Simulation summary

## La3Ag2Zn3 (space group Cmcm)
r²SCAN results
conventional cell volume: 783.0 Å³
number of formula units Z: 4

## CuGaSe6Ti2 (space group #123)
PBE results
cell volume V: 243.8 Å³
number of formula units Z: 1

## Ag3InSr2 (space group #8)
PET-OMat-S (machine-learned potential) results
conventional cell volume (12 atoms): 328.5 Å³

## PbSi2Sn3 (space group #44)
HSE06 results
volume of the unit cell: 365.4 Å³
number of atoms in the cell: 12
volume per atom: 30.45 Å³

## Ga4Sb3P (space group P-43m)
PBEsol results
volume of the conventional unit cell: 209.8 Å³
number of formula units Z: 1

## BaNa4O3 (space group #12)
PBEsol results
cell volume V (32 atoms): 511.7 Å³

## Hf5Hg3N3 (space group #156)
r²SCAN results
unit cell volume (Z = 1): 177.5 Å³

## zinc-blende SiGe (space group F-43m)
PBEsol results
volume of the unit cell: 171.6 Å³
number of formula units Z: 4